* CuInGe₂O₆ (#146): r²SCAN+rVV10 conventional cell volume (hexagonal axes, 30 atoms) 299.6 Å³
* Ni3Sn-type Ti₃In: MACE-MPA-0 (machine-learned potential) cell volume (8 atoms) 144.9 Å³
* Pt (Fm-3m): AM05 cell volume V 59.72 Å³, number of atoms in the cell 4
* SbAsSe₄ (#8): r²SCAN+rVV10 volume of the conventional unit cell (Z = 2) 305.3 Å³
* GdC2 (C2/c): r2SCAN cell volume 175.6 Å³, number of formula units Z 4
* Ta₃NbC₂N₂ (#187): r2SCAN unit cell volume 89.07 Å³, number of formula units Z 1
* rock-salt tin monocarbide: SevenNet-l3i5 (machine-learned potential) unit cell volume 109.7 Å³, number of atoms in the cell 8
* zinc monoselenide: PET-MAD-S 1.6+D3(BJ) (machine-learned potential) unit cell volume (Z = 4) 178.8 Å³, volume per atom 22.34 Å³
* ScTi4Co3Pd12 (R3m): r2SCAN conventional cell volume (hexagonal axes) 864.6 Å³, number of atoms in the cell 60
* NaLiV2Se4 (C2/m): PBEsol unit cell volume 278.5 Å³, number of formula units Z 2
* La2AlNiO6 (P4/mmm): SevenNet-0 (machine-learned potential) volume of the conventional unit cell (10 atoms) 113.8 Å³
* Zn₄Zr₃TiN₈ (#156): PBEsol cell volume (16 atoms) 187.0 Å³
* niobium gallium carbide MAX phase (#194): r2SCAN volume of the conventional unit cell 115.5 Å³, number of atoms in the cell 8
* NbMoPd (P4/nmm): HSE06 unit cell volume 96.07 Å³, number of formula units Z 2
* LaMnPS (P4/nmm): MACE-MPA-0 (machine-learned potential) (remark: doubtful: it relaxed to a cell whose proportions differ from the given one's by over 8%) cell volume (Z = 2) 147.8 Å³, volume per atom 18.47 Å³
* zinc-blende Si₀.₅Ge₀.₅: optB88-vdW volume of the conventional unit cell (8 atoms) 177.4 Å³